Computed values

When wurtz-stannite CdAg<sub>2</sub>GeS<sub>4</sub> is calculated with harmonic phonons in HSE06 (as a correction to r2SCAN's), the mean phonon frequency by HSE06 is 182 cm⁻¹, the zero-point energy by HSE06 is 33.8 meV per atom, the lowest phonon among the waves that double the cell (negative if imaginary) by HSE06 is 29 cm⁻¹, the top of the phonon spectrum by HSE06 is 413 cm⁻¹, the root-mean-square displacement of Ge along one axis at 0 K by HSE06 is 0.0416 Å and the mean force constant of Ge by HSE06 is 259 N/m.